orthorhombic CdSiAsP(110) surface in I2_12_12_1 (P-terminated, with CdSi beneath, from the bulk band edges) was studied in HSE06, where its surface ionization potential (IP) equals 5.56 eV. monoclinic CuAlTeS(11-1) surface in Cc (Cu-terminated, with S and Cu beneath, from the bulk band edges) was studied in HSE06, where its surface ionization potential (IP) equals 5.66 eV. Within r2SCAN+rVV10, stannite Cu2CdSnSe4(001) surface is found to have a surface ionization potential (IP) of 5.03 eV. Within r2SCAN, the (100) surface of monoclinic Y2O3 in C2/m (ending in O over Y, from the bulk band edges) is found to have a surface ionization potential (IP) of 5.57 eV.